DFT results

Within r2SCAN+rVV10, NH4Cd2ClF4 in Pnma is found to have a formation energy of -1.6 eV per atom.

LiN₂Pa in #141 was studied in r²SCAN, where its formation energy equals -1.6 eV per atom.

BaCu2SnTe4 in I222 was studied in r2SCAN+rVV10, where its formation energy equals -0.6 eV per atom.

Within r²SCAN, rock-salt strontium sulphide (without spin polarization) is found to have a formation energy of -2.5 eV per atom. Measurements on SrS (Fm-3m) find a formation enthalpy of -469 kJ/mol (293 K).

B₂Co₂N₃Y₃ in #139 was studied in r²SCAN, where its formation energy equals -1.3 eV per atom.

Within HSE, Al₄O₉Rh₂ in #194 is found to have a formation energy of -2.4 eV per atom.

Within GGA-PBEsol, In2Ga3P4Sb in R3m is found to have a formation energy of -0.2 eV per atom.

H₅Rb in #12 was studied in r²SCAN, where its formation energy equals 0.0 eV per atom.

Within rMS-RPBEl, GePbRb₂Se₄Sn in #8 (remark: doubtful: it includes the strain energy of another functional's geometry) is found to have a formation energy of -0.6 eV per atom.

Within r2SCAN+U+rVV10, Cl₅CoCs₃ in #140 is found to have a formation energy of -1.9 eV per atom.

Within optPBE-vdW, KMg4PAs2 in P4/mmm is found to have a formation energy of -0.7 eV per atom.

Ga4Bi3As in P-43m was studied in r2SCAN+rVV10, where its formation energy equals -0.1 eV per atom.

Within r²SCAN, CaCsF₆Pd in #74 is found to have a formation energy of -2.8 eV per atom.

Within r²SCAN, Al₁₁Ga₃ in #71 is found to have a formation energy of 0.1 eV per atom.

Within r²SCAN, Na3Tb2BiS6 in C2/m is found to have a formation energy of -1.7 eV per atom.

ditantalum nitride in #194 was studied in r2SCAN+rVV10, where its formation energy equals -0.8 eV per atom. In the lab, Ta2N (phase not stated) shows a formation enthalpy of -0.9359 eV/atom (298 K).